Simulation summary

| formula | symmetry | system | method | remark | result |
|---|---|---|---|---|---|
| HfNb2Ti3N6 | P312 | in the unit cell of HfNb2Mo3N6 | WC | - | density of states within about 0.4 eV of the Fermi level 0.504 states/eV per atom |
| Zn(NO3)2·2H2O | P21/c | electrons | HSE06+SOC | The electrons are so heavy that they may hop rather than move in bands, which the calculation assumes | Seebeck coefficient at 600 K (doping 1e+18 per cm³) -802 μV/K; Seebeck coefficient at 600 K (doping 1e+19 per cm³) -603 μV/K; Seebeck coefficient at 600 K (doping 1e+20 per cm³) -405 μV/K; Seebeck coefficient at 600 K (doping 1e+21 per cm³) -204 μV/K |
| Sr2Cu4SnGe3 | P-4m2 | - | r²SCAN | - | mean Bader charge (Sr) 1.38 e; mean Bader charge (Cu) -0.27 e; mean Bader charge (Sn) -0.05 e; mean Bader charge (Ge) -0.54 e |
| Cs3La2YO6 | C2/m | - | r²SCAN | - | formation energy -2.82 eV/atom |
| Ga6AsSb5 | Pmm2 | - | PBEsol | - | formation energy -0.14 eV/atom |
| ZrHSCl | R3m | - | r2SCAN+rVV10 shifted to the HSE06 gap | - | refractive index at long wavelengths 2.54; electronic permittivity 6.46; refractive index at 589 nm 2.72; birefringence at long wavelengths 0.291; birefringence at 589 nm 0.392; Abbe number 9.8 |
| beta-NaMnO2 | - | at 300 kelvin | r2SCAN+U | - | lattice thermal conductivity 12 W/(m K); isotopically pure lattice thermal conductivity 12 W/(m K); lattice thermal conductivity in 100 nm grains 8.8 W/(m K); lattice thermal diffusivity 4.0 mm²/s; isochoric heat capacity 3.04 MJ/(m³ K); heat capacity weighted anharmonic linewidth percent of frequency 2.4 |
| Ba4NiGa3 | Pmm2 | - | r²SCAN | - | mean Bader basin volume (Ba) 33.4 Å³; mean Bader basin volume (Ni) 28.9 Å³; mean Bader basin volume (Ga) 33.7 Å³ |